Computed values

[DFT (r2SCAN)] TaAlO4 (C2/m, monoclinic), Al 2p XPS peak, reference: aluminium, in space group 225: binding energy below the valence band edge = 71.76 eV, XPS binding energy shift = -0.94 eV, initial-state contribution to the core-level shift = -3.20 eV, screening contribution to the core-level shift = 2.26 eV
[PBEsol+DMFT at 600 K] Ga3Cr4V2N3 (Cmcm, orthorhombic): magnetic-ion character at the poorer band edge in DMFT, set to 0 if gapless or if a wide band determines the gap = 0.00 %
[DFT (r2SCAN)] Al2YB28 (P1, triclinic): Bader partial charge averaged over Y sites = 1.90 e, Bader partial charge averaged over Al sites = 2.20 e, Bader partial charge averaged over B sites = -0.22 e
[HSE06 + spin-orbit coupling] Cd0.8125Zn0.1875Se–InP heterointerface, (110) orientation, at the in-plane lattice constant of InP (remark: this method failed a lab check: barrier for electrons): barrier height for electrons going from Cd0.8125Zn0.1875Se to InP = 0.212 eV
[hybrid DFT (HSE06)] GeW2S6 (P-3m1, trigonal): calculated VBM–CBM gap = 0.48 eV
[DFT (r2SCAN)] HfAgZn2 (Cmcm): partial DOS of Hf 5d states at EF per eV and Hf atom = 1.36, partial DOS of Ag 4d states at EF per eV and Ag atom = 0.064, partial DOS of Zn 3d states at EF per eV and Zn atom = 0.016
[PET-OMat-S+D3(BJ) (machine-learned potential)] Mg2Ge2P3Sb (C2, monoclinic): enthalpy of formation = -0.20 eV per atom
[DFT (r2SCAN)] AlTi3O (Cmcm, orthorhombic): ε″ (interband, 0.5 eV) = 60, ε″ (interband, 0.75 eV) = 43, ε″ (interband, 1 eV) = 29, ε″ (interband, 1.25 eV) = 24, ε″ (interband, 1.5 eV) = 22, ε″ (interband, 2 eV) = 21